DFT results

formula	symmetry	case	functional	frequency below which heat is carried (50%) [cm-1]	frequency below which heat is carried (90%) [cm-1]
MgGa2Se4	R-3m	at 300 K	r2SCAN+rVV10	55	99
SrCeN2	R-3m	at 300 K	r²SCAN	82	184